{"compound": "CaIr3Si2", "space_group": "Imma", "method": "DFT-r2SCAN", "net moment [μB per formula unit]": 0.00}
{"compound": "orthorhombic Cu5NiS4", "space_group": "Pmmn", "method": "DFT-r2SCAN", "net moment [μB per formula unit]": 0.00}